DFT results

| formula | symmetry | functional | result |
|---|---|---|---|
| C7H5CuN6S | P21/c | r2SCAN+rVV10 | ⟨q_Bader⟩(Cu) 0.78 e; ⟨q_Bader⟩(C) 0.36 e; ⟨q_Bader⟩(N) -0.76 e; ⟨q_Bader⟩(H) 0.22 e; ⟨q_Bader⟩(S) 0.14 e |
| F₅IN₂O₄ | P-1 | r2SCAN+rVV10 | ⟨q_Bader⟩(N) 0.91 e; ⟨q_Bader⟩(I) 3.19 e; ⟨q_Bader⟩(O) -0.45 e; ⟨q_Bader⟩(F) -0.65 e |
| RbLiLa2Te4 | Cmcm | r2SCAN+rVV10 | ⟨q_Bader⟩(Rb) 0.80 e; ⟨q_Bader⟩(Li) 0.87 e; ⟨q_Bader⟩(La) 1.75 e; ⟨q_Bader⟩(Te) -1.29 e |
| LiScGe | P-62m | DFT (r2SCAN) | ⟨q_Bader⟩(Li) 0.83 e; ⟨q_Bader⟩(Sc) 1.52 e; ⟨q_Bader⟩(Ge) -2.35 e |